Calculated properties

r²SCAN+rVV10 run on Y₂IrTe (yttrium iridium telluride) [R3m, No. 160] finished: Y 4d PDOS at E_F (states/eV/Y atom) = 0.75, Ir 5d PDOS at E_F (states/eV/Ir atom) = 0.25, Te 5s PDOS at E_F (states/eV/Te atom) = 0.030, Te 5p PDOS at E_F (states/eV/Te atom) = 0.14
PET-MAD, on structures that it relaxed and DFT didn't run on Co2B [I4/mcm], (211) surface (remark: on (211), with the saddle 0.15 eV below the gas) finished: activation energy for dissociative chemisorption of CO(g) (ML potential energies and geometries) = 0.00 eV
WC run on K4CdAs2 [R-3m] finished: directionally averaged hole effective mass (harmonic mean) = 1.788 m_0
r²SCAN with HSE06 band edges run on B-type Sc2O3 [C2/m], Mn on Sc's site, site 4i at 0.47 0 0.18 (remark: further charges may be stable) finished: emission linewidth at 300 K for electron capture by the +1 charge state = 0.74 eV